{"formula": "C14H12ClNO2S", "sg": "P-1, #2", "xc": "r2SCAN+rVV10", "principal EFG component V_zz at the N site [×10²¹ V/m²]": -6.55, "asymmetry parameter η of the N EFG tensor": 0.39, "unsigned quadrupole coupling constant (QCC) of N [MHz]": 3.24, "highest ν_NQR(N) [MHz]": 2.74, "principal EFG component V_zz at the S site [×10²¹ V/m²]": -23.3, "asymmetry parameter η of the S EFG tensor": 0.77}
{"formula": "Sr5Al2Bi", "sg": "I4/mcm", "xc": "DFT (r2SCAN)", "principal EFG component V_zz at the Al site [×10²¹ V/m²]": 1.65, "asymmetry parameter η of the Al EFG tensor": 0.81, "unsigned quadrupole coupling constant (QCC) of Al [MHz]": 5.86, "highest ν_NQR(Al) [MHz]": 1.60, "principal EFG component V_zz at the Bi site [×10²¹ V/m²]": 5.02, "asymmetry parameter η of the Bi EFG tensor": 0.00}
{"formula": "Sn2GeTe3", "sg": "P-3m1, #164", "xc": "r2SCAN+rVV10", "principal EFG component V_zz at the Sn site [×10²¹ V/m²]": -0.63, "asymmetry parameter η of the Sn EFG tensor": 0.00, "principal EFG component V_zz at the Ge site [×10²¹ V/m²]": -0.70, "asymmetry parameter η of the Ge EFG tensor": 0.00, "unsigned quadrupole coupling constant (QCC) of Ge [MHz]": 3.31, "highest ν_NQR(Ge) [MHz]": 0.551}
{"formula": "Fe16SiC4", "sg": "C2/m, #12", "xc": "DFT (r2SCAN)", "principal EFG component V_zz at the Si site [×10²¹ V/m²]": 1.38, "asymmetry parameter η of the Si EFG tensor": 0.42, "principal EFG component V_zz at the C site [×10²¹ V/m²]": 1.18, "asymmetry parameter η of the C EFG tensor": 0.17}
{"formula": "Ca7SBr12", "sg": "R-3, #148", "xc": "r2SCAN+rVV10", "principal EFG component V_zz at the S site [×10²¹ V/m²]": -0.20, "asymmetry parameter η of the S EFG tensor": 0.00, "unsigned quadrupole coupling constant (QCC) of S [MHz]": 0.338, "highest ν_NQR(S) [MHz]": 0.169}
{"formula": "NaUVO6", "sg": "P21/c", "xc": "DFT (r2SCAN)", "principal EFG component V_zz at the V site [×10²¹ V/m²]": 1.23, "asymmetry parameter η of the V EFG tensor": 0.52, "unsigned quadrupole coupling constant (QCC) of V [MHz]": 1.54, "highest ν_NQR(V) [MHz]": 0.321}
{"formula": "CaSc2Pd4Zn", "sg": "R-3m, #166", "xc": "DFT (r2SCAN)", "principal EFG component V_zz at the Ca site [×10²¹ V/m²]": -0.18, "asymmetry parameter η of the Ca EFG tensor": 0.00, "unsigned quadrupole coupling constant (QCC) of Ca [MHz]": 0.182, "highest ν_NQR(Ca) [MHz]": 0.039, "principal EFG component V_zz at the Sc site [×10²¹ V/m²]": 2.58, "asymmetry parameter η of the Sc EFG tensor": 0.00}
{"formula": "Sc4Cu3Zn", "sg": "Pmmm, #47", "xc": "DFT (r2SCAN)", "principal EFG component V_zz at the Zn site [×10²¹ V/m²]": 0.11, "asymmetry parameter η of the Zn EFG tensor": 0.82, "unsigned quadrupole coupling constant (QCC) of Zn [MHz]": 0.324, "highest ν_NQR(Zn) [MHz]": 0.088}
{"formula": "CsGaH4", "sg": "Pnma, #62", "xc": "DFT (r2SCAN)", "principal EFG component V_zz at the Cs site [×10²¹ V/m²]": -2.01, "asymmetry parameter η of the Cs EFG tensor": 0.03, "unsigned quadrupole coupling constant (QCC) of Cs [MHz]": 0.167, "highest ν_NQR(Cs) [MHz]": 0.036, "principal EFG component V_zz at the Ga site [×10²¹ V/m²]": -1.54, "asymmetry parameter η of the Ga EFG tensor": 0.28}
{"formula": "Sr6RhPd", "sg": "Amm2", "xc": "r2SCAN+rVV10", "principal EFG component V_zz at the Rh site [×10²¹ V/m²]": -2.02, "asymmetry parameter η of the Rh EFG tensor": 0.53, "principal EFG component V_zz at the Pd site [×10²¹ V/m²]": -4.65, "asymmetry parameter η of the Pd EFG tensor": 0.96, "unsigned quadrupole coupling constant (QCC) of Pd [MHz]": 74.2, "highest ν_NQR(Pd) [MHz]": 19.8}
{"formula": "Ta6W5Ga", "sg": "Immm, #71", "xc": "DFT (r2SCAN)", "principal EFG component V_zz at the Ga site [×10²¹ V/m²]": 0.87, "asymmetry parameter η of the Ga EFG tensor": 0.81, "unsigned quadrupole coupling constant (QCC) of Ga [MHz]": 3.60, "highest ν_NQR(Ga) [MHz]": 1.99}
{"formula": "GeTaTe6", "sg": "C2/m, #12", "xc": "r2SCAN+rVV10", "principal EFG component V_zz at the Ge site [×10²¹ V/m²]": -11.6, "asymmetry parameter η of the Ge EFG tensor": 0.14, "unsigned quadrupole coupling constant (QCC) of Ge [MHz]": 55.0, "highest ν_NQR(Ge) [MHz]": 9.16, "principal EFG component V_zz at the Ta site [×10²¹ V/m²]": -14.8, "asymmetry parameter η of the Ta EFG tensor": 0.47}
{"formula": "Ba5ScTi4O15", "sg": "Cm, #8", "xc": "DFT (r2SCAN)", "principal EFG component V_zz at the Sc site [×10²¹ V/m²]": -4.01, "asymmetry parameter η of the Sc EFG tensor": 0.24, "unsigned quadrupole coupling constant (QCC) of Sc [MHz]": 21.3, "highest ν_NQR(Sc) [MHz]": 4.55}
{"formula": "Pb2(HF2)(PF6)F2", "sg": "P-1, #2", "xc": "r2SCAN+rVV10", "principal EFG component V_zz at the Pb site [×10²¹ V/m²]": -16.9, "asymmetry parameter η of the Pb EFG tensor": 0.76, "principal EFG component V_zz at the P site [×10²¹ V/m²]": -0.159, "asymmetry parameter η of the P EFG tensor": 0.87, "principal EFG component V_zz at the H site [×10²¹ V/m²]": 0.88, "asymmetry parameter η of the H EFG tensor": 0.23}
{"formula": "EuFe2As2 (europium iron arsenide)", "sg": "I4/mmm, #139", "xc": "DFT (r2SCAN)", "principal EFG component V_zz at the As site [×10²¹ V/m²]": -1.77, "asymmetry parameter η of the As EFG tensor": 0.35, "unsigned quadrupole coupling constant (QCC) of As [MHz]": 13.3, "highest ν_NQR(As) [MHz]": 6.78}
{"formula": "C5H11N3S", "sg": "P21/c, #14", "xc": "r2SCAN+rVV10", "principal EFG component V_zz at the S site [×10²¹ V/m²]": 21.4, "asymmetry parameter η of the S EFG tensor": 0.53, "unsigned quadrupole coupling constant (QCC) of S [MHz]": 35.9, "highest ν_NQR(S) [MHz]": 18.8}
{"formula": "Y2CuSn2", "sg": "C2/m", "xc": "DFT (r2SCAN)", "principal EFG component V_zz at the Cu site [×10²¹ V/m²]": 1.06, "asymmetry parameter η of the Cu EFG tensor": 0.05, "unsigned quadrupole coupling constant (QCC) of Cu [MHz]": 5.62, "highest ν_NQR(Cu) [MHz]": 2.81}
{"formula": "C10H8Br2CdI2N2", "sg": "P21/c, #14", "xc": "r2SCAN+rVV10", "principal EFG component V_zz at the N site [×10²¹ V/m²]": -7.01, "asymmetry parameter η of the N EFG tensor": 0.23, "unsigned quadrupole coupling constant (QCC) of N [MHz]": 3.46, "highest ν_NQR(N) [MHz]": 2.80, "principal EFG component V_zz at the Cd site [×10²¹ V/m²]": 4.41, "asymmetry parameter η of the Cd EFG tensor": 0.98}
{"formula": "Ca4Ag2ZnIn", "sg": "R-3m, #166", "xc": "DFT (r2SCAN)", "principal EFG component V_zz at the In site [×10²¹ V/m²]": 0.45, "asymmetry parameter η of the In EFG tensor": 0.00, "unsigned quadrupole coupling constant (QCC) of In [MHz]": 8.36, "highest ν_NQR(In) [MHz]": 1.39}
{"formula": "SrYPd2", "sg": "P4/mmm, #123", "xc": "DFT (r2SCAN)", "principal EFG component V_zz at the Pd site [×10²¹ V/m²]": -2.36, "asymmetry parameter η of the Pd EFG tensor": 0.00, "unsigned quadrupole coupling constant (QCC) of Pd [MHz]": 37.6, "highest ν_NQR(Pd) [MHz]": 11.3}
{"formula": "LiGa3I4", "sg": "I4/mmm", "xc": "r2SCAN+rVV10", "principal EFG component V_zz at the Li site [×10²¹ V/m²]": -0.056, "asymmetry parameter η of the Li EFG tensor": 0.00, "unsigned quadrupole coupling constant (QCC) of Li [MHz]": 0.054, "highest ν_NQR(Li) [MHz]": 0.027}
{"formula": "In2VBr4", "sg": "Pbam", "xc": "r2SCAN+U+rVV10", "principal EFG component V_zz at the In site [×10²¹ V/m²]": 2.45, "asymmetry parameter η of the In EFG tensor": 0.48, "unsigned quadrupole coupling constant (QCC) of In [MHz]": 45.7, "highest ν_NQR(In) [MHz]": 7.47, "principal EFG component V_zz at the V site [×10²¹ V/m²]": -0.93, "asymmetry parameter η of the V EFG tensor": 0.82}
{"formula": "LaTi3O7", "sg": "P21/m, #11", "xc": "r2SCAN+U", "principal EFG component V_zz at the La site [×10²¹ V/m²]": 18.5, "asymmetry parameter η of the La EFG tensor": 0.94, "unsigned quadrupole coupling constant (QCC) of La [MHz]": 92.2, "highest ν_NQR(La) [MHz]": 17.9}
{"formula": "ScAgBi2", "sg": "P4/mmm, #123", "xc": "DFT (r2SCAN)", "principal EFG component V_zz at the Bi site [×10²¹ V/m²]": 67.7, "asymmetry parameter η of the Bi EFG tensor": 0.03, "unsigned quadrupole coupling constant (QCC) of Bi [MHz]": 691, "highest ν_NQR(Bi) [MHz]": 115}